First-principles data

## Fe$_2$MgO$_5$ (Cmcm)
r2SCAN+U results
unit cell volume: 352.3 Å³
number of formula units Z: 4
volume per atom: 11.01 Å³

## AuNi$_5$ (P4/mmm)
r²SCAN results
unit cell volume: 70.79 Å³
number of formula units Z: 1

## Ta2NbMoC3 (R3m)
SevenNet-l3i5 (machine-learned potential) results
unit cell volume (hexagonal axes, Z = 3): 260.8 Å³

## ZrAuAg (I4mm)
MACE-MPA-0 (machine-learned potential) results
unit cell volume (Z = 2): 114.7 Å³

## lithium arsenide (Li$_3$As) (Pm$\bar{3}$n)
PBEsol results
unit cell volume: 115.0 Å³
number of formula units Z: 2

## Ta$_3$Ti (R3m)
r²SCAN results
unit cell volume (hexagonal axes): 854.9 Å³
number of formula units Z: 12

## chalcopyrite AgInS2 (I-42d)
PET-OMat-S (machine-learned potential) results
unit cell volume (16 atoms): 403.6 Å³

## ZnCuSrAs$_2$ (C2)
r²SCAN results
unit cell volume (30 atoms): 615.5 Å³
volume per atom: 20.52 Å³

## Th3NbIn2Sn3 (Cmcm)
r²SCAN results
unit cell volume (36 atoms): 963.4 Å³

## Zr$_2$CN (P4/mmm)
PET-OMAD-S (machine-learned potential) results
unit cell volume: 48.92 Å³
number of formula units Z: 1

## titanium disulfide (TiS$_2$) (P4$_2$/mnm)
SCAN results
unit cell volume: 117.5 Å³
number of atoms in the cell: 6
volume per atom: 19.58 Å³

## TiAlGe (P-62m)
PET-OMat-S (machine-learned potential) results
unit cell volume: 145.1 Å³
number of formula units Z: 3

## ordered Cd$_{0.5}$Mg$_{0.5}$S (R3m)
AM05+U results
unit cell volume (hexagonal axes): 573.9 Å³
number of atoms in the cell: 24

## AlB3N3P (Cm)
LDA results
unit cell volume: 267.1 Å³
number of atoms in the cell: 32

## MgLaPt2Al2 (P-3m1)
r²SCAN results
unit cell volume: 118.9 Å³
number of formula units Z: 1

## RhAg (P4/mmm)
PBE results
unit cell volume: 31.95 Å³
number of formula units Z: 1

## Zr$_6$SiBr$_8$Cl$_4$ (P$\bar{1}$)
r²SCAN results
unit cell volume (19 atoms): 519.6 Å³
volume per atom: 27.35 Å³

## In$_2$PtYb (Cmcm)
PBE results
unit cell volume (16 atoms): 367.2 Å³

## Be$_4$ZnSe$_5$ (P2$_1$)
r2SCAN+rVV10 results
unit cell volume (Z = 4): 721.2 Å³

## Ta$_4$C$_5$ (I4/m)
SevenNet-l3i5 (machine-learned potential) results
unit cell volume (18 atoms): 219.9 Å³
volume per atom: 12.22 Å³

## ordered Hf$_{0.5}$Zr$_{1.5}$Pd (P4mm)
r²SCAN results
unit cell volume: 119.1 Å³
number of atoms in the cell: 6

## Al$_2$InAs$_2$Sb (Imm2)
PBEsol results
unit cell volume: 318.4 Å³
number of atoms in the cell: 12
volume per atom: 26.54 Å³

## InSr (Pm$\bar{3}$m)
PET-OMAD-S (machine-learned potential) results
unit cell volume (2 atoms): 63.87 Å³
volume per atom: 31.93 Å³

## ordered Sr$_{0.5}$Ca$_{0.5}$O$_2$ (C2)
HSE06 results
unit cell volume: 168.3 Å³
number of atoms in the cell: 12
volume per atom: 14.02 Å³